G0W0 from r2SCAN, with spin-orbit coupling where it matters, averaged at 300 K, over all directions predicts that SiC in Pnnm (start: r²SCAN, carriers: holes) has a direction-averaged hole mass from G0W0 of 1.07 m_0. Measurements on SiC (6H, P63mc) find a hole mass of 1 m_e.